DFT-r2SCAN run on Cd4PdPtY3 (No. 8) finished: mean interatomic distance between palladium and its 9 nearest neighbouring atoms = 2.941 Å, mean interatomic distance between platinum and its 9 nearest neighbouring atoms = 2.945 Å